At the OFR2 level, Hf2TiNbN4 in P3m1 (remark: doubtful: it includes the strain energy of another functional's geometry) shows a formation energy from the elements of -1.77 eV atom⁻¹.
At the r2SCAN+rVV10 level, MgSnBi2 intermetallic in I-42d, No. 122 shows a formation energy from the elements of -0.03 eV atom⁻¹.
At the r2SCAN level, Ba3Ge2 (barium germanide) in R-3, No. 148 shows a formation energy from the elements of -0.62 eV atom⁻¹.
According to vdW-DF3-opt2, Cu2Rh3Al5 intermetallic in P4/mmm, No. 123 (remark: doubtful: it includes the strain energy of another functional's geometry) has a formation energy from the elements of -0.73 eV atom⁻¹.
At the HSE06 level, Rh4PtNi intermetallic in Pm, No. 6 (remark: doubtful: it includes the strain energy of another functional's geometry) shows a formation energy from the elements of -0.10 eV atom⁻¹.
According to r2SCAN, Ba2GaTaO6 (barium gallium tantalum oxide) in Fm-3m, No. 225 has a formation energy from the elements of -3.05 eV atom⁻¹.
At the HSEsol level, Ba5Nb4O15 (barium niobium oxide) in P-3m1, No. 164 shows a formation energy from the elements of -3.12 eV atom⁻¹.
According to PBE0, RbPb2Br5 (rubidium lead bromide) in I4/mcm, No. 140 has a formation energy from the elements of -1.26 eV atom⁻¹.
At the MACE-MPA-0 (machine-learned potential) level, HfTaSi (hafnium tantalum silicide) in I4/mmm, No. 139 shows a formation energy from the elements of -0.64 eV atom⁻¹.
According to HSE06, GaAlB2Sb4 in Pmm2, No. 25 has a formation energy from the elements of 0.20 eV atom⁻¹.
At the PBE+D3 level, rhenium tetraboride (ReB4) in P6_3/mmc, No. 194 shows a formation energy from the elements of -0.22 eV atom⁻¹.
According to r2SCAN, TiPd intermetallic in P4/nmm, No. 129 has a formation energy from the elements of -0.54 eV atom⁻¹.
At the r2SCAN level, GaAl5P4Sb2 in Cm, No. 8 shows a formation energy from the elements of -0.49 eV atom⁻¹.
At the r2SCAN level, Nb2FeB2 (niobium iron boride) in P4/mbm, No. 127 shows a formation energy from the elements of -0.66 eV atom⁻¹.
According to r2SCAN, Co23OsPt8 intermetallic in Amm2, No. 38 has a formation energy from the elements of -0.08 eV atom⁻¹.
According to PBEsol, Pb2TcO4 (lead technetium oxide) in I4/mmm, No. 139 has a formation energy from the elements of -1.26 eV atom⁻¹.
According to r2SCAN+rVV10, RbNaReBr6 (rubidium sodium rhenium bromide) in P-31c, No. 163 has a formation energy from the elements of -1.06 eV atom⁻¹.
According to r2SCAN, Sr2Au2Sn in P4/mbm has a formation energy from the elements of -0.75 eV atom⁻¹.
According to MS0, Nb12AlSi5C6 in P-62m, No. 189 has a formation energy from the elements of -0.48 eV atom⁻¹.
According to r2SCAN, MgAl2SnP4 (magnesium aluminum tin phosphide) in I-4, No. 82 has a formation energy from the elements of -0.57 eV atom⁻¹.
According to r2SCAN, LiCu3Ge2O6 in C2/m has a formation energy from the elements of -1.43 eV atom⁻¹.
At the r2SCAN+rVV10 level, C16H12BrNO5S in P-1, No. 2 shows a formation energy from the elements of -0.23 eV atom⁻¹.
At the r2SCAN level, Ba3Ag2Sn4 intermetallic in C2/m, No. 12 shows a formation energy from the elements of -0.62 eV atom⁻¹.
At the r2SCAN+rVV10 level, Ir4Cu5Al3 in P3m1 (remark: doubtful: it includes the strain energy of another functional's geometry) shows a formation energy from the elements of -0.25 eV atom⁻¹.